Computed values

We ran PET-OMAD-S (machine-learned potential) on LaAgPb2 (P4/nmm, no. 129) and found that its lowest optical phonon at the zone centre (negative if imaginary) is 25.07 cm⁻¹, its mean linear thermal expansion coefficient at 300 K is 21.44 10⁻⁶/K, its mean Grüneisen parameter at 300 K is 2.145, its heat capacity at constant pressure at 300 K is 102.68 J/(mol K) and its entropy at 298.15 K is 216.48 J/(mol K). When NiNb3S6 (P6322) (double counting: fixed, kelvin: 600) is calculated with PBEsol+DMFT at 600 K with a fixed double counting, the magnetic ions' share of the states at the poorer edge of the gap by DMFT, taken as 0 if there is no gap or a wide band sets it is 0.0 % and the electronic heat capacity coefficient by DMFT is 42 mJ/(mol K²). When MgBNi3 (Pm-3m, no. 221) is calculated with GGA-PBEsol, the lowest optical phonon at the zone centre (negative if imaginary) is 82.23 cm⁻¹, the mean linear thermal expansion coefficient at 300 K is 9.521 10⁻⁶/K, the mean Grüneisen parameter at 300 K is 1.503, the heat capacity at constant pressure at 300 K is 107.35 J/(mol K) and the entropy at 298.15 K is 134.85 J/(mol K). When NdS (Fm-3m) is calculated with PBEsol, quasi-harmonic to first order, at constant pressure, with the electrons' part, if any, the heat capacity at constant pressure at 300 K by PBEsol is 47.8 J/(mol K). In experiments on it, the heat capacity is 11.454 cal/(mol K) (293 K). We ran PBEsol, quasi-harmonic to first order, at constant pressure, with the electrons' part, if any on Zr5Sn3N (P63/mcm) and found that its heat capacity at constant pressure at 300 K by PBEsol is 214.2 J/(mol K). We ran r2SCAN+rVV10, harmonic, at constant volume on cesium tellurium iodide (Cs2TeI6) (Fm-3m, no. 225) and found that its harmonic heat capacity at 298 K by r2SCAN is 222.3 J/(mol K). When SrPd5P3 (Cmcm, no. 63) is calculated with PBEsol, quasi-harmonic to first order, at constant pressure, with the electrons' part, if any, the heat capacity at constant pressure at 300 K by PBEsol is 216.9 J/(mol K). We ran PBEsol, harmonic, at constant volume on La2FeAlO6 (R-3, no. 148) and found that its harmonic heat capacity at 298 K by PBEsol is 199 J/(mol K). We ran PET-OMAD-S (machine-learned potential) on B2 RuAl (Pm-3m) (at 12 GPa) and found that its mean linear thermal expansion coefficient at 300 K is 6.800 10⁻⁶/K, its mean Grüneisen parameter at 300 K is 1.827, its heat capacity at constant pressure at 300 K is 43.80 J/(mol K) and its entropy at 298.15 K is 47.00 J/(mol K). We ran GGA-PBEsol on rock-salt rubidium chloride (RbCl) (Fm-3m, no. 225) and found that its mean linear thermal expansion coefficient at 300 K is 37.78 10⁻⁶/K, its mean Grüneisen parameter at 300 K is 1.617, its heat capacity at constant pressure at 300 K is 51.70 J/(mol K) and its entropy at 298.15 K is 95.28 J/(mol K). Measurements on it find a linear thermal expansion coefficient of 36.1 10⁻⁶/K (300 K), a Grüneisen parameter of 1.57 (NaCl structure, 298 K, thermodynamic), a heat capacity of 12.27 cal/(mol K) (273 to 293 K) and a standard entropy of 95.9 J/(mol K) (298 K). We ran PET-OMAD-S (machine-learned potential) on NaSnP (P63mc, no. 186) and found that its lowest optical phonon at the zone centre (negative if imaginary) is 35.10 cm⁻¹, its mean linear thermal expansion coefficient at 300 K is 25.46 10⁻⁶/K, its thermal expansion coefficient across the c axis at 300 K is 18.01 10⁻⁶/K, its thermal expansion coefficient along the c axis at 300 K is 40.38 10⁻⁶/K, its mean Grüneisen parameter at 300 K is 1.450 and its heat capacity at constant pressure at 300 K is 72.72 J/(mol K). We ran GGA-PBEsol on Pt (Fm-3m) and found that its mean linear thermal expansion coefficient at 300 K is 8.273 10⁻⁶/K, its mean Grüneisen parameter at 300 K is 2.572, its heat capacity at constant pressure at 300 K is 25.79 J/(mol K) and its entropy at 298.15 K is 40.69 J/(mol K). In the lab, it shows a linear thermal expansion coefficient of 8.82 10⁻⁶/K (cold worked), a Grüneisen parameter of 2.63 (at normal volume (V/V0 = 1)), a heat capacity of 25.4 J/(mol K) (300 K) and a standard entropy of 10 cal/(mol K) (fcc).